Simulation summary

intermetallic HoCuIn in P6̄2m, hexagonal by r²SCAN -> volume of the unit cell (9 atoms) 184.3 Å³, volume per atom 20.48 Å³
intermetallic Pd₃Sn₂ in Pnma, orthorhombic by PBE -> volume of the unit cell (Z = 4) 376.0 Å³
Eu3InO in Pm-3m by r²SCAN -> volume of the unit cell 128.0 Å³, number of formula units Z 1
intermetallic SrNiPb₃ in I4mm, tetragonal by PET-OMat-S (machine-learned potential) -> volume of the unit cell (Z = 2) 280.9 Å³
HfTaSb2 in P21 by r2SCAN+SOC -> volume of the unit cell (8 atoms) 166.9 Å³
K3GaCl6 in Fm-3m by PET-OMat-S (machine-learned potential) -> volume of the unit cell 1223 Å³, number of formula units Z 4, volume per atom 30.58 Å³
intermetallic TiFeRh₂ in Fm3̄m, cubic by r²SCAN -> volume of the unit cell 222.9 Å³, number of atoms in the cell 16, volume per atom 13.93 Å³
IrC₄N₂H₄Br₂ in Cmmm, orthorhombic by LDA -> volume of the unit cell 305.8 Å³, number of atoms in the cell 26
intermetallic CoIr₃Ga₄ in Im3̄m, cubic by PET-OMat-S (machine-learned potential) -> volume of the unit cell (Z = 2) 221.6 Å³
ordered ZnS₀.₇₅Te₀.₁₂₅Se₀.₁₂₅ in Pm, monoclinic by SevenNet-0 (machine-learned potential) -> volume of the unit cell (16 atoms) 347.4 Å³, volume per atom 21.71 Å³
MgHfPt2Sb2 in R3m by r2SCAN+rVV10 -> volume of the unit cell (hexagonal axes) 377.8 Å³, number of formula units Z 3, volume per atom 20.99 Å³
ordered K₀.₅Rb₁.₅Sr₂BiAs in Imm2, orthorhombic by Hartree-Fock+SOC -> volume of the unit cell (24 atoms) 1169 Å³, volume per atom 48.70 Å³
La₂Te₂S in Cmc2₁, orthorhombic by r2SCAN+rVV10 -> volume of the unit cell 663.8 Å³, number of atoms in the cell 20
intermetallic PrNiGa in Pnma, orthorhombic by r²SCAN -> volume of the unit cell 230.9 Å³, number of atoms in the cell 12
AgBSe2 in C2/m by PET-MAD-S 1.6 (machine-learned potential) -> volume of the unit cell (16 atoms) 332.3 Å³, volume per atom 20.77 Å³
ZrK₂Rb₂Po₄ in Pmmn, orthorhombic by r²SCAN -> volume of the unit cell 859.3 Å³, number of atoms in the cell 18